DFT results

When monoclinic PtPd$_6$V$_2$ in No. 12 is calculated with r²SCAN, the average Bader volume of V is 10.0 Å³, the average Bader volume of Pd is 15.7 Å³ and the average Bader volume of Pt is 17.7 Å³.